Simulation summary

manganese hafnium fluoride MnHfF6 (Fm-3m, no. 225) by r2SCAN+U => volume of the unit cell 556.2 Å³, number of atoms in the cell 32, volume per atom 17.38 Å³
SnSSe (C2/m, no. 12) by r2SCAN+D3(BJ) => unit cell volume (12 atoms) 296.0 Å³, volume per atom 24.66 Å³
ordered ZnTe0.6Se0.4 (C2, no. 5) by Stillinger-Weber (force field) => unit cell volume (20 atoms) 522.1 Å³, volume per atom 26.10 Å³
Ga2TeS (C2/m) by r2SCAN+D3(BJ) => conventional cell volume (16 atoms) 425.7 Å³